{"compound": "Mg₂VNi₃Bi₃", "space_group": "Cc, No. 9", "method": "r²SCAN", "shortest V–Ni bond length [Å]": 2.49, "shortest Ni–Bi bond length [Å]": 2.59, "shortest Mg–Ni bond length [Å]": 2.68}
{"compound": "MgPd4Al3", "space_group": "I4/mmm", "system": "(100) surface", "method": "r²SCAN", "workfunction [eV]": 4.61}
{"compound": "Ru2Si", "space_group": "C2/m", "method": "r²SCAN", "ε″ (interband, 0.5 eV)": 72, "ε″ (interband, 0.75 eV)": 46, "ε″ (interband, 1 eV)": 41, "ε″ (interband, 1.25 eV)": 37, "ε″ (interband, 1.5 eV)": 32, "ε″ (interband, 2 eV)": 31}
{"compound": "AgMgInF6", "space_group": "P42nm", "method": "r²SCAN", "Vzz at the Ag nucleus [×10²¹ V/m²]": -4.22, "EFG asymmetry parameter η at the Ag site": 0.45, "Vzz at the Mg nucleus [×10²¹ V/m²]": 0.28, "EFG asymmetry parameter η at the Mg site": 0.91, "unsigned quadrupole coupling constant (QCC) of Mg [MHz]": 1.35, "highest pure quadrupole resonance frequency of magnesium [MHz]": 0.363}